At the r²SCAN+rVV10 level, RbNaZrTe3 (C2/c) shows a mean atoms-in-molecules (AIM) basin volume for Rb of 31.4 Å3, a mean atoms-in-molecules (AIM) basin volume for Na of 10.5 Å3, a mean atoms-in-molecules (AIM) basin volume for Zr of 16.8 Å3 and a mean atoms-in-molecules (AIM) basin volume for Te of 54.3 Å3. At the r2SCAN meta-GGA level, Ba2Pt4In3Sn (P-4m2) shows a mean atoms-in-molecules (AIM) basin volume for Ba of 25.8 Å3, a mean atoms-in-molecules (AIM) basin volume for Pt of 27.8 Å3, a mean atoms-in-molecules (AIM) basin volume for In of 19.9 Å3 and a mean atoms-in-molecules (AIM) basin volume for Sn of 22.5 Å3. At the r2SCAN meta-GGA level, Ag5MgLa6 (Immm) shows a mean atoms-in-molecules (AIM) basin volume for La of 26.1 Å3, a mean atoms-in-molecules (AIM) basin volume for Mg of 22.3 Å3 and a mean atoms-in-molecules (AIM) basin volume for Ag of 32.0 Å3. According to r²SCAN+rVV10, Ta3BaSe6 (P63/mcm) has a mean atoms-in-molecules (AIM) basin volume for Ba of 31.0 Å3, a mean atoms-in-molecules (AIM) basin volume for Ta of 14.4 Å3 and a mean atoms-in-molecules (AIM) basin volume for Se of 29.8 Å3. At the r2SCAN meta-GGA level, VNaSe2F2 (P21) shows a mean atoms-in-molecules (AIM) basin volume for Na of 9.5 Å3, a mean atoms-in-molecules (AIM) basin volume for V of 9.1 Å3, a mean atoms-in-molecules (AIM) basin volume for Se of 31.7 Å3 and a mean atoms-in-molecules (AIM) basin volume for F of 16.7 Å3. According to r2SCAN meta-GGA, YZrCu (Cmcm) has a mean atoms-in-molecules (AIM) basin volume for Y of 16.9 Å3, a mean atoms-in-molecules (AIM) basin volume for Zr of 27.0 Å3 and a mean atoms-in-molecules (AIM) basin volume for Cu of 21.9 Å3. At the r2SCAN meta-GGA level, RbZnH2Se2O6Br (P2/c) shows a mean atoms-in-molecules (AIM) basin volume for Rb of 26.6 Å3, a mean atoms-in-molecules (AIM) basin volume for Zn of 10.5 Å3, a mean atoms-in-molecules (AIM) basin volume for H of 1.6 Å3, a mean atoms-in-molecules (AIM) basin volume for Se of 16.2 Å3, a mean atoms-in-molecules (AIM) basin volume for Br of 39.1 Å3 and a mean atoms-in-molecules (AIM) basin volume for O of 16.2 Å3. According to r2SCAN meta-GGA, PbCuTb (P63mc) has a mean atoms-in-molecules (AIM) basin volume for Tb of 18.3 Å3, a mean atoms-in-molecules (AIM) basin volume for Cu of 18.3 Å3 and a mean atoms-in-molecules (AIM) basin volume for Pb of 30.6 Å3. According to r2SCAN meta-GGA, Ta2NiGa3 (P63/mmc) has a mean atoms-in-molecules (AIM) basin volume for Ta of 16.2 Å3, a mean atoms-in-molecules (AIM) basin volume for Ni of 13.1 Å3 and a mean atoms-in-molecules (AIM) basin volume for Ga of 13.6 Å3. At the r²SCAN+rVV10 level, K3Pb2NpTe6 (C2/m) shows a mean atoms-in-molecules (AIM) basin volume for K of 22.7 Å3, a mean atoms-in-molecules (AIM) basin volume for Pb of 27.3 Å3, a mean atoms-in-molecules (AIM) basin volume for Np of 22.4 Å3 and a mean atoms-in-molecules (AIM) basin volume for Te of 49.1 Å3. At the r²SCAN+U+rVV10 level, W2NaO2Br6 (Imm2) shows a mean atoms-in-molecules (AIM) basin volume for Na of 10.2 Å3, a mean atoms-in-molecules (AIM) basin volume for W of 12.8 Å3, a mean atoms-in-molecules (AIM) basin volume for O of 13.8 Å3 and a mean atoms-in-molecules (AIM) basin volume for Br of 33.9 Å3. At the r2SCAN meta-GGA level, MnLiAs (P4/nmm) shows a mean atoms-in-molecules (AIM) basin volume for Li of 3.8 Å3, a mean atoms-in-molecules (AIM) basin volume for Mn of 14.7 Å3 and a mean atoms-in-molecules (AIM) basin volume for As of 36.0 Å3.